{"formula": "Lu2Hf2O7", "sg": "C2/m", "case": "at 300 K", "xc": "r2SCAN meta-GGA", "median free path (heat carriers) [nm]": 33, "median speed (heat carriers) [km/s]": 2.5, "median lifetime (heat carriers) [ps]": 12}
{"formula": "tetragonal HfZrGa6", "sg": "P4/mmm", "xc": "r2SCAN meta-GGA", "electrons per atom (filled shells, Hf 5d)": 3.3, "band centre from the Fermi level (filled shells, Hf 5d) [eV]": -3.25, "electrons per atom (filled shells, Zr 4d)": 3.3, "band centre from the Fermi level (filled shells, Zr 4d) [eV]": -3.01, "electrons per atom (filled shells, Ga 4s)": 1.1, "band centre from the Fermi level (filled shells, Ga 4s) [eV]": -6.87}
{"formula": "monoclinic Ag2PdF5", "sg": "C2/c", "xc": "r2SCAN meta-GGA", "largest spin moment within a sphere [μB]": 0.52, "mean spin splitting in the top 1 eV of filled states [eV]": 0.007, "mean spin splitting in the bottom 1 eV of empty states [eV]": 0.009, "best other order less best altermagnet [meV per magnetic atom]": -0.1}
{"formula": "monoclinic tantalum(V) oxide (Ta2O5)", "sg": "Cm", "case": "hafnium substitutional on tantalum (Hf_Ta), site 2a at 0.48 0 0.45", "xc": "HSE06 hybrid DFT", "transition level above valence band (+1/0) [eV]": 0.24, "transition level below conduction band (+1/0) [eV]": 4.39, "transition level above valence band (0/-1) [eV]": 0.84, "transition level below conduction band (0/-1) [eV]": 3.80}
{"formula": "orthorhombic HfMnCo", "sg": "Imma", "xc": "r2SCAN meta-GGA", "states at Fermi level with spin-orbit coupling [per eV per atom]": 0.65, "cohesive energy with spin-orbit coupling [eV/atom]": 4.92}
{"formula": "hexagonal manganese diphosphide (MnP2)", "sg": "P6/mmm", "xc": "HSE06 hybrid DFT", "remark": "not the ground state", "net magnetic moment [μB per atom]": 0.00}
{"formula": "tetragonal ScPd2In4", "sg": "P4/mmm", "xc": "r2SCAN meta-GGA", "bulk modulus [GPa]": 94}
{"formula": "ZnSb (100) [Pbca]/Si (110) [Fd-3m] stack", "xc": "r2SCAN+rVV10 with HSE06 band edges", "valence offset (film less substrate) [eV]": 0.218}
{"formula": "hexagonal Pb5V3O12F", "sg": "P63/m", "xc": "r2SCAN meta-GGA", "gap slope with pressure [meV/GPa]": -40.3, "computed gap slope with log volume [eV]": 2.50, "hydrostatic bulk modulus [GPa]": 62.0}
{"formula": "cubic TaFe4Pt", "sg": "F-43m", "xc": "r2SCAN meta-GGA", "permittivity at 633 nm (ε2)": 27}
{"formula": "tetragonal NH4AgMoS4", "sg": "I-4", "xc": "r2SCAN + spin-orbit coupling", "remark": "The undoped crystal's own electrons and holes change the coefficient by 10 μV/K or more up to 10¹⁸ per cm³ at 900 K, and the second set's often at heavier doping and lower temperature too. Those values hang on the gap, and on giving electrons and holes the same relaxation time. r2SCAN usually makes a gap too narrow. HSE06 gives these bands a gap of 2.02 eV", "undoped carriers of each sign (900 K) [per cm³]": 1.1e+17}
{"formula": "tetragonal Rb2SeCl4IBr", "sg": "I4mm", "case": "+2.4% biaxial strain in the (110) plane, other dimensions held", "xc": "PET-OMat-S (machine-learned potential)", "energy relative to the unstrained cell [meV/atom]": 2.200, "mean in-plane stress, positive in tension [GPa]": 0.386}
{"formula": "Gd2GeO5", "sg": "P21/c", "xc": "r2SCAN meta-GGA", "percent change of axes for 1 percent of volume (a)": 0.44, "percent change of axes for 1 percent of volume (b)": 0.05, "percent change of axes for 1 percent of volume (c)": 0.32}
{"formula": "monoclinic BiW2Se3SBr2Cl", "sg": "C2", "xc": "HSE06 hybrid DFT", "computed least direct gap [eV]": 1.82}
{"formula": "triclinic BaGeB2S6", "sg": "P1", "case": "mobile holes (h⁺)", "xc": "HSE06 + spin-orbit coupling", "Seebeck coefficient at 900 K (doping 1e+18 per cm³) [μV/K]": 793, "Seebeck coefficient at 900 K (doping 1e+19 per cm³) [μV/K]": 594, "Seebeck coefficient at 900 K (doping 1e+20 per cm³) [μV/K]": 396, "Seebeck coefficient at 900 K (doping 1e+21 per cm³) [μV/K]": 196}
{"formula": "SnAs2O7", "sg": "P21/c", "xc": "r2SCAN meta-GGA", "r2SCAN gap without the coupling [eV]": 3.59}